compound; space group; theory; V/N [Å3/atom]
Cd2MgSe2Te; Imm2, no. 44; PET-OMat-S (machine-learned potential); 31.1